When TiHf2VO8 [C222] (-2% biaxial strain in the (100) plane) is calculated with HSE06, the magnetic moment is 0.08 μB per atom.
We ran PBEsol on P at the N position in calcium gallium nitride Ca<sub>3</sub>GaN [Pm-3m, #221] (1-in-7 replacement) and found that its substitution energy is 0.81 eV.
When an Ag/amorphous ZrO<sub>2</sub> stack is calculated with r2SCAN (remark: a learned potential made the glass), the work function of the parted electrode is 4.051 eV and the unrelaxed work of separation is 0.507 J/m².
When CoAsO<sub>4</sub> [I4<sub>1</sub>md, #109] is calculated with r2SCAN+U, the vibrational free energy (50 K) is 88 meV/atom, the vibrational free energy (100 K) is 88 meV/atom, the vibrational free energy (200 K) is 83 meV/atom, the vibrational free energy (298 K) is 73 meV/atom, the vibrational free energy (600 K) is 11 meV/atom and the vibrational free energy (1000 K) is -124 meV/atom.
We ran r2SCAN on the vanadium palladium arsenide VPd<sub>5</sub>As [P4/mmm, #123] and found that its formation energy is -0.36 eV per atom.
When BiFe(AsO4)2 [I-4m2] is calculated with r2SCAN+U, the volume is 12.7 Å³ per atom.
We ran r2SCAN on the 237Np Mössbauer spectrum of NpCm2N4 [Pbam] and found that its isomer shift against NpAl2 (Np) is -46 mm/s.
We ran HSE06 on Ba3SnTe4 [P4/mmm] and found that its electronic permittivity is 8.74, its refractive index is 2.96, its birefringence is 0.473, its reflectance below the gap is 0.244 and its electronic polarisability is 55.9 Å³ per formula unit.
We ran r2SCAN+rVV10 on C10H14Cl6S2Sb2 [P21/c] and found that its electrons per atom (filled shells, S 3p) is 4.3, its band centre from the valence band top (filled shells, S 3p) is -2.69 eV, its electrons per atom (filled shells, Cl 3p) is 5.4 and its band centre from the valence band top (filled shells, Cl 3p) is -2.30 eV.
We ran HSE06 on the calcium indium oxide Ca<sub>3</sub>InO [Pm-3m, #221] (at a pressure of 6 GPa) and found that its computed band gap is 0.00 eV.
When Nb<sub>2</sub>TiSbTe<sub>6</sub> [Fmm2, #42] (temperature: 600, bands: hse06, doping: 21) is calculated with Boltzmann transport with scattering in proportion to the density of states (r2SCAN's bands fitted to HSE06's, with spin-orbit coupling), the Seebeck coefficient with 10²¹ electrons per cm³ at 600 K, with scattering in proportion to the density of states is -14 μV/K and the Seebeck coefficient with 10²¹ holes per cm³ at 600 K, with scattering in proportion to the density of states is 93 μV/K.
When ordered Mg<sub>0.75</sub>Hg<sub>0.25</sub>O [Cmmm, #65] (temperature: 300 K) is calculated with r2SCAN, the frequency below which heat is carried in 100 nm grains (50%) is 146 cm-1 and the frequency below which heat is carried in 100 nm grains (90%) is 378 cm-1.
When Fe<sub>2</sub>NiSiO<sub>6</sub> [P2/c, #13] is calculated with r2SCAN+U, the formation energy is -2.00 eV per atom.
We ran r2SCAN+rVV10 on RbHfSe₂F [P2₁/m, no. 11] and found that its electrons per atom (filled shells, F 2p) is 5.6 and its band centre from the valence band top (filled shells, F 2p) is -5.30 eV.
When MgLi<sub>2</sub>Br<sub>3</sub>Cl [Amm2, #38] is calculated with PET-OMat-S (machine-learned potential), the formation energy is -1.73 eV per atom.
When the 237Np Mössbauer spectrum of Rb2AlNp3O12 [C2/m] is calculated with r2SCAN, the mean isomer shift against NpAl2 is -68 mm/s.
We ran r2SCAN+rVV10 on Ge<sub>2</sub>SeI<sub>2</sub> [R-3m, #166] and found that its electron mass (in the ab plane) is 0.24 m_e and its electron mass (along c) is 0.73 m_e.
We ran HSE06+SOC on the interface of CdSe<sub>0.5</sub>Te<sub>0.5</sub> with In<sub>0.5</sub>Ga<sub>0.5</sub>Sb (substrate: In<sub>0.5</sub>Ga<sub>0.5</sub>Sb(110)) (remark: this method failed a lab check: barrier for electrons) and found that its electron barrier from the first layer into the second is 0.0508 eV.
We ran r2SCAN+U+rVV10 on the francium cobalt chloride Fr<sub>3</sub>Co<sub>2</sub>Cl<sub>8</sub> [R-3m, #166] and found that its mean Bader basin volume (Fr) is 42.0 Å³, its mean Bader basin volume (Co) is 12.0 Å³ and its mean Bader basin volume (Cl) is 34.4 Å³.
When the rubidium thallium copper bromide RbTl<sub>2</sub>CuBr<sub>5</sub> [I4cm, #108] is calculated with r2SCAN+U+rVV10, the field gradient Vzz (Cu) is -12.1 ×10²¹ V/m², the field gradient's asymmetry (Cu) is 0.25, the quadrupole coupling size (Cu) is 64.3 MHz and the highest NQR line (Cu) is 32.5 MHz.
When the U-V compound UV<sub>2</sub> [Fd-3m, #227] (+3% strain applied along the [001] axis) is calculated with PBEsol+SOC, the volume is 15.8 Å³ per atom.
When GeTaS<sub>3</sub> [Pnma, #62] is calculated with r2SCAN+rVV10, the reflectance (450 nm) is 23 %, the reflectance (550 nm) is 28 %, the reflectance (633 nm) is 30 % and the reflectance (650 nm) is 34 %.
When ZnDyPO [R-3m, #166] is calculated with r2SCAN shifted to the HSE06 gap, the refractive index at long wavelengths is 2.77, the electronic permittivity is 7.65, the refractive index at 589 nm is 2.99, the birefringence at long wavelengths is 0.030, the birefringence at 589 nm is 0.017 and the onset of direct absorption at 1 per μm is 2.73 eV.
We ran r2SCAN+U on the nickel vanadium oxide NiVO<sub>4</sub> [C2/m, #12] (temperature: 600 K) and found that its lattice thermal conductivity within one 100 nm grain (a) is 4.1 W/(m K), its lattice thermal conductivity within one 100 nm grain (b) is 4.8 W/(m K) and its lattice thermal conductivity within one 100 nm grain (c) is 2.3 W/(m K).
We ran r2SCAN on Ti8Bi9 [P4/nmm] and found that its states at the Fermi level is 0.54 per eV per atom.
When InZn<sub>2</sub>PN<sub>4</sub> [Pmn2<sub>1</sub>, #31] is calculated with r2SCAN, the band gap's slope at 300 K (by thermal expansion) is -0.08 meV/K, the band gap's zero point shift (by thermal expansion) is -42 meV and the band gap's shift at 300 K (by thermal expansion) is -53 meV.
When Sr3Fe2TiO9 [P-3m1] is calculated with r2SCAN+U, the absorption of a small sphere in water (400 to 700 nm) is 11 μm²/μm³ and the absorption of a small sphere in water (700 to 1350 nm) is 12 μm²/μm³.
When Li<sub>2</sub>VO<sub>6</sub>P [Pna2<sub>1</sub>, #33] is calculated with r2SCAN, the electronic permittivity is 3.26, the ionic permittivity is 5.19, the refractive index is 1.80, the birefringence is 0.076, the reflectance below the gap is 0.082 and the electronic polarisability is 10.4 Å³ per formula unit.
When the manganese aluminum germanide Mn<sub>3</sub>Al<sub>2</sub>Ge [Cmmm, #65] is calculated with r2SCAN, the shear modulus is 78 GPa and the Young's modulus is 188 GPa.
When vanadium at the Si position in BaSi<sub>2</sub>O<sub>2</sub>N<sub>2</sub> [Pbcn, #60] (at the chemical potential limit most favorable to the defect) is calculated with r2SCAN with HSE06 band edges, the formation energy with Fermi level at valence band top (charge 0) is 1.85 eV and the formation energy with Fermi level at valence band top (charge -1) is 5.43 eV.
We ran WC on the Sr-La-Mg compound SrLa<sub>4</sub>Mg [P4/mmm, #123] and found that its lowest optical phonon at the zone centre (negative if imaginary) is 42.55 cm⁻¹.
We ran r2SCAN on Ti3PN2 [P63/mmc] (remark: metallic, and in good metals electrons carry most of the heat) and found that its bulk over shear modulus is 1.72, its longitudinal sound speed is 9.04 km/s, its transverse sound speed is 5.18 km/s, its mean sound speed is 5.75 km/s, its Debye temperature is 765 K and its minimum lattice thermal conductivity is 2.2 W/(m K).